Simulation summary

amorphous Ta0.9Si0.1O1.78N0.45/GaN / dielectric-dependent PBE0 (remark: a learned potential made the glass) / calculated insulator bandgap E_g 4.243 eV
CdZnS2 (Pmc21), at 300 kelvin / r2SCAN / lattice thermal conductivity (κ_l) along [100] 12 W m-1 K-1 / κ_L,b 10 W m-1 K-1 / c-axis phonon thermal conductivity k_ph 11 W m-1 K-1
Sc5ZrCo6 (Cmmm) / r²SCAN + spin-orbit coupling / MAE per unit volume 0.037 MJ/m³ / magnetocrystalline anisotropy (MCA) 0.0072 meV per magnetic atom / magnetic polarization J (spin only) 0.12 T
LiYMgTeO6 (P21), no spin / r2SCAN / mass per unit volume 5.06 g cm⁻³ / cohesion energy 5.13 eV/atom
Na3Pu3SnSe8 (R-3m) / r²SCAN+rVV10 / distance between the nearest tin and selenium atoms 2.77 Å / distance between the nearest plutonium and selenium atoms 2.90 Å / distance between the nearest sodium and selenium atoms 3.00 Å
β-calcium tetraborate / r2SCAN / K_0 144 GPa
Mg2GaSbN4 (Pmc21) / sX-LDA / calculated E_g 1.70 eV
BaLaNO (Pca21) / HSE06 / E_f -1.94 eV/atom